Computed values

orthorhombic Ag₅Y₆ (space group Immm, #71) by r2SCAN => partial DOS of Y 4d states at E_F per eV and Y atom 0.96, partial DOS of Ag 4d states at E_F per eV and Ag atom 0.066
tetragonal Cu₄Ga₃PdY₂ (space group P-4m2, #115) by r2SCAN => partial DOS of Y 4d states at E_F per eV and Y atom 0.95, partial DOS of Pd 4d states at E_F per eV and Pd atom 0.26, partial DOS of Cu 3d states at E_F per eV and Cu atom 0.13, partial DOS of Ga 4s states at E_F per eV and Ga atom 0.048, partial DOS of Ga 4p states at E_F per eV and Ga atom 0.60
monoclinic Ta₅Te₈ (space group C2/m, #12) by r2SCAN+rVV10 => partial DOS of Ta 5d states at E_F per eV and Ta atom 0.73, partial DOS of Te 5s states at E_F per eV and Te atom 0.005, partial DOS of Te 5p states at E_F per eV and Te atom 0.12
cubic CuNi₅Se₈ (space group F-43m, #216) by r2SCAN => partial DOS of Cu 3d states at E_F per eV and Cu atom 0.27, partial DOS of Ni 3d states at E_F per eV and Ni atom 0.49, partial DOS of Se 4p states at E_F per eV and Se atom 0.51
Ca3Rh2 (space group R-3) by r2SCAN => partial DOS of Ca 3d states at E_F per eV and Ca atom 0.24, partial DOS of Rh 4d states at E_F per eV and Rh atom 0.51
rhombohedral Ta₁₂W (space group R-3m, #166) by r2SCAN => partial DOS of Ta 5d states at E_F per eV and Ta atom 0.49, partial DOS of W 5d states at E_F per eV and W atom 0.33
monoclinic CuSc₃Si₃ (space group C2/m, #12) by r2SCAN => partial DOS of Sc 3d states at E_F per eV and Sc atom 0.75, partial DOS of Cu 3d states at E_F per eV and Cu atom 0.091, partial DOS of Si 3p states at E_F per eV and Si atom 0.14
monoclinic PdSe₆Ti₂ (space group C2/m, #12) by r2SCAN+rVV10 => partial DOS of Pd 4d states at E_F per eV and Pd atom 0.13, partial DOS of Ti 3d states at E_F per eV and Ti atom 0.25, partial DOS of Se 4p states at E_F per eV and Se atom 0.26
monoclinic Se₄TaZr (space group P2/m, #10) by r2SCAN+rVV10 => partial DOS of Zr 4d states at E_F per eV and Zr atom 0.52, partial DOS of Ta 5d states at E_F per eV and Ta atom 0.98, partial DOS of Se 4p states at E_F per eV and Se atom 0.13
rhombohedral Cr₂MgMnSe₆ (space group R3, #146) by r2SCAN => partial DOS of Mn 3d states at E_F per eV and Mn atom 0.052, partial DOS of Cr 3d states at E_F per eV and Cr atom 0.047, partial DOS of Se 4p states at E_F per eV and Se atom 0.029
tetragonal BCoNZr (space group P4/nmm, #129) by r2SCAN => partial DOS of Zr 4d states at E_F per eV and Zr atom 0.71, partial DOS of Co 3d states at E_F per eV and Co atom 1.06, partial DOS of B 2p states at E_F per eV and B atom 0.13, partial DOS of N 2p states at E_F per eV and N atom 0.16
Ti3Nb4V2 (space group P-1) by r2SCAN => partial DOS of Ti 3d states at E_F per eV and Ti atom 1.35, partial DOS of Nb 4d states at E_F per eV and Nb atom 1.02, partial DOS of V 3d states at E_F per eV and V atom 0.96
orthorhombic IrNbPtW (space group Pmmm, #47) by r2SCAN => partial DOS of Nb 4d states at E_F per eV and Nb atom 0.46, partial DOS of W 5d states at E_F per eV and W atom 0.67, partial DOS of Ir 5d states at E_F per eV and Ir atom 0.26, partial DOS of Pt 5d states at E_F per eV and Pt atom 0.20
tetragonal Li₄Tl₄Y₅ (space group I4/m, #87) by r2SCAN => partial DOS of Y 4d states at E_F per eV and Y atom 0.57, partial DOS of Tl 6s states at E_F per eV and Tl atom 0.013, partial DOS of Tl 6p states at E_F per eV and Tl atom 0.27
tetragonal Ge₂MnZr (space group P4/nmm, #129) by r2SCAN => partial DOS of Zr 4d states at E_F per eV and Zr atom 0.41, partial DOS of Mn 3d states at E_F per eV and Mn atom 0.55, partial DOS of Ge 4s states at E_F per eV and Ge atom 0.020, partial DOS of Ge 4p states at E_F per eV and Ge atom 0.17
rhombohedral SnTeY₂ (space group R-3m, #166) by r2SCAN+rVV10 => partial DOS of Y 4d states at E_F per eV and Y atom 0.20, partial DOS of Sn 5s states at E_F per eV and Sn atom 0.001, partial DOS of Sn 5p states at E_F per eV and Sn atom 0.17, partial DOS of Te 5s states at E_F per eV and Te atom 0.001, partial DOS of Te 5p states at E_F per eV and Te atom 0.053